DFT results

Q: What does r2SCAN with HSE06 band edges give for a Pt_Sn center in rutile SnO2?
A: The no-phonon line energy for electron trapping by the defect in charge state +1 is 1.62 eV, the d_FC (electron capture, initial charge state +1) is 0.58 eV, the average phonon energy ⟨ħω⟩ for electron trapping at a defect of charge +1 is 80 meV, the Huang–Rhys factor S (lower bound, electron capture, q = +1) is 7.3, the classical barrier for nonradiative electron capture in the +1 charge state is 0.47 eV and the emission peak energy for radiative electron capture in charge state +1 is 1.04 eV.

Task: estimate the DD-RSH-CAM result for a Ge_Sn center in orthorhombic Sn3GeO8 (Immm) (Wyckoff 4f, x = 0.25, y = 0.5, z = 0).
Answer: no-phonon line energy for electron trapping by the defect in charge state +1 2.55 eV, d_FC (electron capture, initial charge state +1) 1.53 eV, average phonon energy ⟨ħω⟩ for electron trapping at a defect of charge +1 54 meV, Huang–Rhys factor S (lower bound, electron capture, q = +1) 28.5, classical barrier for nonradiative electron capture in the +1 charge state 0.17 eV and emission peak energy for radiative electron capture in charge state +1 1.02 eV

Task: estimate the r2SCAN with HSE06 band edges result for a Si_i center in spurrite (Ca5Si2O8(CO3)) (remark: further charges may be stable).
Answer: 0–0 transition energy for hole capture starting from charge state 0 3.63 eV, Franck-Condon shift d_FC for capture of a hole by a center of charge 0 1.77 eV, peak emission energy E_em for hole capture at charge 0 (if radiative) 1.86 eV and emission linewidth at 300 K for hole capture by the 0 charge state 0.86 eV

Task: estimate the r2SCAN+rVV10 with HSE06 band edges result for a V_Hg center in cubic HgCd3Te4 (P-43m) (remark: further charges may be stable).
Answer: no-phonon line energy for electron trapping by the defect in charge state -1 0.78 eV, d_FC (electron capture, initial charge state -1) 0.39 eV, average phonon energy ⟨ħω⟩ for electron trapping at a defect of charge -1 9 meV, Huang–Rhys factor S (lower bound, electron capture, q = -1) 41.6, classical barrier for nonradiative electron capture in the -1 charge state 0.10 eV and emission peak energy for radiative electron capture in charge state -1 0.40 eV

Q: What does r2SCAN with HSE06 band edges give for a Ta_Mo center in hexagonal MoO3 (P6_3/m)?
A: The no-phonon line energy for electron trapping by the defect in charge state 0 is 2.37 eV, the d_FC (electron capture, initial charge state 0) is 1.35 eV, the average phonon energy ⟨ħω⟩ for electron trapping at a defect of charge 0 is 71 meV, the Huang–Rhys factor S (lower bound, electron capture, q = 0) is 19.0, the classical barrier for nonradiative electron capture in the 0 charge state is 0.19 eV and the emission peak energy for radiative electron capture in charge state 0 is 1.02 eV.

Q: What does r2SCAN with HSE06 band edges give for a Nb_W center in monoclinic RbLaW2O8 (C2/m) (site multiplicity 4, Wyckoff letter h, frac. coords 0 0.34 0.5)?
A: The no-phonon line energy for electron trapping by the defect in charge state 0 is 3.97 eV, the d_FC (electron capture, initial charge state 0) is 1.19 eV, the average phonon energy ⟨ħω⟩ for electron trapping at a defect of charge 0 is 52 meV, the Huang–Rhys factor S (lower bound, electron capture, q = 0) is 22.9, the classical barrier for nonradiative electron capture in the 0 charge state is 1.63 eV and the emission peak energy for radiative electron capture in charge state 0 is 2.79 eV.

Task: estimate the r2SCAN with HSE06 band edges result for a V_S center in orthorhombic MgCd2S3 (Imm2) (Wyckoff 4d, x = 0, y = 0.16, z = 0.24).
Answer: no-phonon line energy for electron trapping by the defect in charge state +1 1.77 eV, average phonon energy ⟨ħω⟩ for electron trapping at a defect of charge +1 12 meV and classical barrier for nonradiative electron capture in the +1 charge state 0.05 eV

Q: What does r2SCAN with HSE06 band edges give for a Vac_Sn center in monoclinic SrSnV2O8 (C2/c) (remark: further charges may be stable)?
A: The 0–0 transition energy for hole capture starting from charge state -2 is 2.88 eV, the Franck-Condon shift d_FC for capture of a hole by a center of charge -2 is 1.13 eV, the average phonon energy for hole capture in charge state -2 is 54 meV, the HR factor S, lower limit (h⁺ capture, charge state -2) is 21.2, the classical barrier for nonradiative hole capture in charge state -2 is 0.67 eV and the peak emission energy E_em for hole capture at charge -2 (if radiative) is 1.74 eV.

Q: What does HSE06 give for a Fe_Zn center in 6H-ZnS (2b position, fractional coordinates 1/3, 2/3, 0.83)?
A: The no-phonon line energy for electron trapping by the defect in charge state +1 is 2.78 eV, the d_FC (electron capture, initial charge state +1) is 0.34 eV, the average phonon energy ⟨ħω⟩ for electron trapping at a defect of charge +1 is 38 meV and the emission peak energy for radiative electron capture in charge state +1 is 2.44 eV.

Task: estimate the r2SCAN with HSE06 band edges result for Al on Zr's site in ZrSi2O6 (C2/c).
Answer: no-phonon line energy for electron trapping by the defect in charge state 0 5.26 eV, d_FC (electron capture, initial charge state 0) 1.49 eV, average phonon energy ⟨ħω⟩ for electron trapping at a defect of charge 0 83 meV, Huang–Rhys factor S (lower bound, electron capture, q = 0) 17.9, classical barrier for nonradiative electron capture in the 0 charge state 2.38 eV and emission peak energy for radiative electron capture in charge state 0 3.77 eV

Task: estimate the r2SCAN with HSE06 band edges result for a Ni_Zn center in tetragonal BaZnPF (P4/nmm).
Answer: no-phonon line energy for electron trapping by the defect in charge state +1 0.87 eV, d_FC (electron capture, initial charge state +1) 0.28 eV, average phonon energy ⟨ħω⟩ for electron trapping at a defect of charge +1 27 meV, Huang–Rhys factor S (lower bound, electron capture, q = +1) 10.4, classical barrier for nonradiative electron capture in the +1 charge state 0.31 eV and emission peak energy for radiative electron capture in charge state +1 0.59 eV

Q: What does r2SCAN with HSE06 band edges give for a Eu_Sn center in tetragonal Be2SnSiAs4 (I-4)?
A: The no-phonon line energy for electron trapping by the defect in charge state 0 is 0.89 eV, the d_FC (electron capture, initial charge state 0) is 0.10 eV, the emission peak energy for radiative electron capture in charge state 0 is 0.79 eV and the emission linewidth at 300 K for electron capture by the 0 charge state is 0.17 eV.